Formula; Space group; Method; Remark; Result
Cu2 P1 S5; P1, no. 1; r²SCAN+rVV10; -; "band gap pressure coefficient -39.3 meV/GPa; calculated derivative of the band gap with respect to ln V 1.11 eV; calculated volume deformation potential of the minimum direct band gap 0.29 eV; volume scaling exponent of the magnetic moment 0.57; bulk modulus −V(∂P/∂V) 28.3 GPa"
Cu1 Ga2 La1; R3̄m, no. 166; r2SCAN; -; cell volume per atom 20.8 Å³/atom
Ga1 In1 Sc2; P4/mmm, no. 123; r2SCAN; -; mean Sc spin magnetic moment including the spin polarization it induces 0.42 μB
Cu1 Ir1 Mg2; P4/mmm, no. 123; r2SCAN; -; bulk resistivity times mean free path along the axis where the product is largest 30.1 ×10⁻¹⁶ Ω m²
Co1 Cu1 Li2 O4(110) surface; Imma, no. 74; r2SCAN; on (110), next to Co and O; "dissociation barrier of adsorbed H₂ (r2SCAN) 0.34 eV; r2SCAN H₂(g) dissociative chemisorption barrier 0.23 eV; r2SCAN dissociative adsorption energy of H₂ (adjacent fragments) -0.74 eV; ETS for H₂ dissociation in r2SCAN 0.23 eV"
BaSi2O5; Pnma; PBE+D3; -; high-frequency dielectric constant ε∞ 2.77
TiF3; C2/c; r²SCAN+U; -; "effective density of states for holes at T = 300 K 1.2e+21 per cm³; ΔE to next VB (same spin) 0.00 eV"
Co1 Cr1 Rh2; Pmmm, no. 47; r2SCAN; -; "L* value 84; CIELAB a* (+ red, − green) 1; colour coordinate b* 1; colour coordinate C* (CIELAB) 2"